First-principles data

Fm-3m Au(100) on Fm-3m TbAs(100) by r2SCAN+rVV10 → work of separation 1.69 J/m², shortest distance across 2.65 Å, contact potential 1.18 eV
LiF(100) on CaCN₂(11-20), fit 2 by r2SCAN+rVV10 → work of separation 0.574 J/m², shortest distance across 2.40 Å, interface dipole -0.504 eV
GaGeTe(0001) on SrMg₂Bi₂(0001) by r2SCAN+rVV10 → work of separation 0.29 J/m², shortest distance across 3.28 Å
P-3m1 Ta2C(01-11) on Im-3m W(100), fit 4 by r2SCAN+rVV10 → work of separation 5.50 J/m², shortest distance across 2.14 Å, contact potential 0.337 eV
P-3m1 SnS2(0001) on Pmc21 AlGaN2(110) [wurtzite (10-10)] by r2SCAN+rVV10 → work of separation 0.467 J/m², shortest distance across 1.76 Å, interface dipole 0.349 eV
P6/mmm YSi2(10-10) on Pca21 CoAsS(010) by r2SCAN+rVV10 (remark: this method failed a lab check: work of separation) → work of separation 1.68 J/m²
Pb(100) on Bi(01-12), fit 3 by r2SCAN+rVV10 → work of separation 0.705 J/m², shortest distance across 3.28 Å, contact potential -0.211 eV
CsGeI₃(11-20) on Lu₂O₃(110) by r2SCAN+rVV10 → work of separation 0.586 J/m², shortest distance across 1.82 Å, interface dipole 1.95 eV
Ga(111) on rhombohedral GeTe(11-20) by r2SCAN+rVV10 (remark: this method failed a lab check: work of separation) → work of separation 0.944 J/m²
GaAs(110) on orthorhombic CsPbBr₃(010) by r2SCAN+rVV10 → work of separation 0.473 J/m², shortest distance across 2.55 Å, interface dipole 0.0412 eV
LiPd(10-10) on CsGeI₃(11-20) by r2SCAN+rVV10 (remark: this method failed a lab check: work of separation) → work of separation 1.27 J/m²
InBr(010) on BaSnO₃(100) by r2SCAN+rVV10 → work of separation 0.818 J/m², shortest distance across 2.15 Å, interface dipole -0.183 eV
SrGa₄O₇(100) on SnO₂(101) by r2SCAN+rVV10 → work of separation 2.33 J/m², shortest distance across 1.85 Å, interface dipole 0.442 eV
litharge-type PbO(001)–Ir(111) interface by r2SCAN+rVV10 (remark: this method failed a lab check: a work of adhesion's change between two substrates) → work of separation 1.07 J/m², work of adhesion (at most twice the metal's surface energy) 1.07 J/m², contact angle 129 degrees
TbPO₄(110) on SnF₄(001) by r2SCAN+rVV10 → work of separation 0.584 J/m², shortest distance across 2.10 Å, interface dipole -1.38 eV
tetragonal BaTiO₃(210) on RbNdS₂(10-14) by r2SCAN+rVV10 → work of separation 1.29 J/m², shortest distance across 2.40 Å, interface dipole 0.218 eV
Ta₂C(0001) on Be₂C(111) by r2SCAN+rVV10 (remark: this method failed a lab check: work of separation) → work of separation 4.58 J/m²
RuAl(110) on CaO(001) (rock salt structure) by r2SCAN+rVV10 (remark: this method failed a lab check: a work of adhesion's change between two substrates) → work of separation 1.18 J/m², work of adhesion (at most twice the metal's surface energy) 1.18 J/m², contact angle 124 degrees
Bi₂Te₃(0001) on TlBr(110), fit 2 by r2SCAN+rVV10 → work of separation 0.292 J/m², shortest distance across 3.51 Å, interface dipole -0.0752 eV
rhombohedral InSe(0001) on SrGeTeO₆(0001) by r2SCAN+rVV10 → work of separation 0.311 J/m², shortest distance across 3.14 Å, interface dipole 0.592 eV
NbSi₂(0001) on cubic CdSe(110) by r2SCAN+rVV10 (remark: this method failed a lab check: work of separation) → work of separation 1.12 J/m²
RbF(100) on MgH₂(100) by r2SCAN+rVV10 → work of separation 0.32 J/m², shortest distance across 1.92 Å, interface dipole -3.08 eV
hexagonal MoS₂(0001) on MgSiN₂(010) by r2SCAN+rVV10 → work of separation 0.38 J/m², shortest distance across 2.86 Å, interface dipole -0.02 eV
Rh(001) on NbN(001) (rock salt structure) by r2SCAN+rVV10 → work of separation 3.77 J/m², work of adhesion (at most twice the metal's surface energy) 3.77 J/m², contact angle 76.9 degrees, spacing 2.00 Å